Calculated properties

Q: What does r²SCAN give for CoNi2 intermetallic (C2/m, monoclinic) (remark: doubtful: it includes the strain energy of another functional's geometry)?
A: The formation energy per atom is -0.01 eV per atom.

Q: What does r²SCAN give for AgIn2Ga9 intermetallic (P4/mmm, tetragonal)?
A: The formation energy per atom is 0.12 eV per atom.

Task: estimate the DFT-LDA result for In3NPAs (P3m1) (remark: doubtful: it includes the strain energy of another functional's geometry).
Answer: formation energy per atom -0.01 eV per atom

Q: What does HSE give for Mg3BN3 (P4/mmm, tetragonal)?
A: The formation energy per atom is -0.85 eV per atom.

Q: What does r²SCAN give for NbIr6Zn5 intermetallic (Cmmm, orthorhombic)?
A: The formation energy per atom is -0.35 eV per atom.

Q: What does r²SCAN+rVV10 give for the potassium vanadium telluride K2VTe3 (P-1, triclinic)?
A: The formation energy per atom is -0.85 eV per atom.

Task: estimate the DFT-LDA result for B5P3As2 (C2, monoclinic) (remark: doubtful: it includes the strain energy of another functional's geometry).
Answer: formation energy per atom -0.28 eV per atom

Task: estimate the r²SCAN result for Ca4Mg3Au intermetallic (P4/mmm, tetragonal).
Answer: formation energy per atom -0.26 eV per atom

Task: estimate the HSE result for Fe6Co2MnNi intermetallic (P4mm, tetragonal) (remark: doubtful: the cell isn't fully relaxed).
Answer: formation energy per atom -0.15 eV per atom

Q: What does rev-vdW-DF2 give for the hafnium tantalum selenide Hf3TaSe8 (P2/m, monoclinic)?
A: The formation energy per atom is -1.25 eV per atom.

Task: estimate the r²SCAN result for WCo2GeSi2 (P4mm).
Answer: formation energy per atom 0.05 eV per atom

Q: What does r²SCAN+rVV10 give for the potassium uranium sulfide K5US5 (C2/m, monoclinic)?
A: The formation energy per atom is -1.49 eV per atom.

Task: estimate the PET-OMat-S (machine-learned potential) result for Cu2As (P4/nmm).
Answer: formation energy per atom 0.02 eV per atom

Task: estimate the HSE06+D3(BJ) result for ZrTi2SSe5 (P3m1, trigonal).
Answer: formation energy per atom -1.39 eV per atom

Q: What does r²SCAN+rVV10 give for TlSb(CO3)2 (C2/c, monoclinic)?
A: The formation energy per atom is -1.33 eV per atom.

Task: estimate the rSCAN result for CuPdAu7 intermetallic (P312, trigonal) (remark: doubtful: it includes the strain energy of another functional's geometry).
Answer: formation energy per atom -0.04 eV per atom